DFT results

| compound | space group | method | result |
|---|---|---|---|
| C6H11BrO2 | P21/c | r2SCAN+rVV10 | hole mass (along b) 3.4 m_e; hole mass (normal to the ab plane) 14 m_e |
| Ag2 Cr2 S6 Sb1 | C2/m | DFT-r2SCAN | hole mass (along b) 1.1 m_e; hole mass (along a) 1.4 m_e |
| Hg1 O8 Th1 V2 | I-4m2 | DFT-r2SCAN | hole mass (in the ab plane) 7.6 m_e; hole mass (along c) 9.0 m_e |
| F3 O1 V1 | P1 | r2SCAN+rVV10 | hole mass (at 15° from [110]) 5.7 m_e; hole mass (at 21° from [01−1]) 18 m_e; hole mass (at 18° from [1−1−1]) 44 m_e |